DFT results

Ti2Cr2C3 (space group R-3m, rhombohedral) by MACE-MPA-0 (machine-learned potential) => cell volume V (hexagonal axes) 220.3 Å³, number of atoms in the cell 21
InCrF5 (space group Immm) by r2SCAN+U => unit-cell volume 212.5 Å³, number of atoms in the cell 14
palmierite-type Sr3V2O8 by HSE => volume of the conventional unit cell (hexagonal axes, 39 atoms) 550.7 Å³
Al2PAs (space group Pmn21) by PET-OMAD-S (machine-learned potential) => unit-cell volume 173.0 Å³, number of formula units Z 2, volume per atom 21.62 Å³
ordered Mg0.5Cd0.25Zn0.25O (space group P4/mmm, tetragonal) by GGA-PBEsol => unit cell volume (8 atoms) 84.88 Å³
zinc-blende GaAs (space group F-43m) by DFT-LDA => unit cell volume 177.6 Å³, number of atoms in the cell 8
Ag8SF6 (space group R-3, rhombohedral) by B3LYP+SOC => cell volume (hexagonal axes, 45 atoms) 785.7 Å³, volume per atom 17.46 Å³
α-TeO2 (space group P4_12_12, tetragonal) by HSE => cell volume V 184.3 Å³, number of atoms in the cell 12, volume per atom 15.36 Å³
cubic perovskite BaMoO3 by LAK => unit-cell volume 68.41 Å³, number of formula units Z 1, volume per atom 13.68 Å³
Mo3AlGa2Sb3 (space group Fmm2, orthorhombic) by MACE-MPA-0 (machine-learned potential) => unit cell volume 625.1 Å³, number of atoms in the cell 36
RbGaSi7P2 (space group Pm) by HSE => unit cell volume 474.3 Å³, number of atoms in the cell 22, volume per atom 21.56 Å³
HfTi5N6 (space group P-6m2, hexagonal) by PET-MAD-S 1.6 (machine-learned potential) => cell volume 117.9 Å³, number of formula units Z 1
Nb2W2Mo (space group Fmm2, orthorhombic) by GGA-PBEsol => conventional cell volume (Z = 4) 325.3 Å³, volume per atom 16.26 Å³
In6N5P (space group P3m1, trigonal) by PET-OMat-S (machine-learned potential) => cell volume V (Z = 1) 210.6 Å³
In4Ga3N3As4 (space group R3m) by HSE => conventional cell volume (hexagonal axes) 850.7 Å³, number of atoms in the cell 42
KPbF3 (space group R3c, rhombohedral) by r2SCAN+rVV10 => unit cell volume (hexagonal axes, Z = 6) 556.8 Å³